Simulation summary

Cs2CuCl4 in Pnma, No. 62 | BLYP | conventional cell volume: 1068 Å³ | number of formula units Z: 4
long-period superstructure epsilon-Cu3Sn | LAK | conventional cell volume: 1199 Å³ | number of atoms in the cell: 80 | volume per atom: 14.99 Å³